First-principles data

| Formula | Symmetry | Functional | Remark | Result |
|---|---|---|---|---|
| rhombohedral silver scandium indium sulfide Ag2ScInS4 | R-3m, no. 166 | r2SCAN+rVV10 | - | unit cell volume (hexagonal axes, 24 atoms) 464.6 Å³ |
| cubic magnesium lead fluoride MgPbF6 | Fm-3m, no. 225 | PBEsol | - | unit cell volume (Z = 4) 531.0 Å³; volume per atom 16.59 Å³ |
| orthorhombic hafnium aluminum silicide Hf2AlSi2 | Immm, no. 71 | PBEsol | - | unit cell volume (10 atoms) 164.1 Å³ |
| hexagonal tantalum diselenide | P6_3/mmc, no. 194 | optB88-vdW | - | unit cell volume 138.1 Å³; number of atoms in the cell 6; volume per atom 23.02 Å³ |
| chalcopyrite TlCuSe2 | - | B1WC | - | unit cell volume (16 atoms) 396.1 Å³ |
| monoclinic radium titanium oxide Ra2TiO4 | P2_1/c, no. 14 | r2SCAN | - | unit cell volume 531.2 Å³; number of atoms in the cell 28; volume per atom 18.97 Å³ |
| tetragonal Li6TeS2 | I4/mmm, no. 139 | r2SCAN | - | unit cell volume 319.3 Å³; number of atoms in the cell 18 |
| Sr5Mn2BiO10 | I4/mmm | PBE+U | - | unit cell volume 526.3 Å³; number of formula units Z 2 |
| orthorhombic intermetallic Cr5Fe | Cmmm, no. 65 | PBEsol | doubtful: two programs disagree under PBEsol | unit cell volume (12 atoms) 132.7 Å³ |
| Ge2TiSiO8 | Pmmm | r2SCAN | - | unit cell volume (Z = 1) 111.1 Å³ |
| tetragonal cesium copper tribromide | I4/mmm, no. 139 | r2SCAN | - | unit cell volume (20 atoms) 619.4 Å³ |
| Tl2H2I3Br | Fmm2 | r2SCAN | - | unit cell volume (Z = 4) 1048 Å³ |
| tetragonal hafnium zirconium germanide HfZrGe | P4/nmm, no. 129 | LDA | - | unit cell volume 112.6 Å³; number of formula units Z 2 |
| TiNbSi | P4/nmm | LDA | - | unit cell volume (Z = 2) 95.66 Å³; volume per atom 15.94 Å³ |
| tetragonal BaLi2GeO4 | I-42m, no. 121 | LDA | - | unit cell volume (16 atoms) 201.2 Å³; volume per atom 12.57 Å³ |
| monoclinic W2O2Cl3F3 | Pm, no. 6 | r2SCAN+rVV10 | - | unit cell volume 201.6 Å³; number of atoms in the cell 10 |
| monoclinic SbTeSe4 | P2, no. 3 | r2SCAN+rVV10 | - | unit cell volume 342.0 Å³; number of formula units Z 2; volume per atom 28.50 Å³ |
| NbTaAl | Imma | HSE06 | - | unit cell volume 210.1 Å³; number of formula units Z 4 |
| tetragonal SiTi | I-4m2, no. 119 | SevenNet-l3i5 (machine-learned potential) | - | unit cell volume (4 atoms) 63.05 Å³ |
| rhombohedral intermetallic Ir3RhCo4 | R3m, no. 160 | r2SCAN | - | unit cell volume (hexagonal axes) 306.7 Å³; number of atoms in the cell 24; volume per atom 12.78 Å³ |
| half-Heusler PdScSb | - | PBEsol | - | unit cell volume (12 atoms) 249.1 Å³ |
| tetragonal Al2AsSb | P-4m2, no. 115 | PET-OMAD-S (machine-learned potential) | - | unit cell volume 103.6 Å³; number of atoms in the cell 4 |
| CaSnCd2O4 | Pmm2 | HSE06 | - | unit cell volume 145.3 Å³; number of atoms in the cell 8; volume per atom 18.16 Å³ |
| hexagonal sodium calcium lutetium hydride NaCaLuH6 | P-6, no. 174 | Hartree-Fock | - | unit cell volume (Z = 1) 109.0 Å³; volume per atom 12.11 Å³ |